Simulation summary

formula  symmetry  theory  cell volume (Z = 2) [Å³]
BiZrY  P4/nmm  r²SCAN  159.9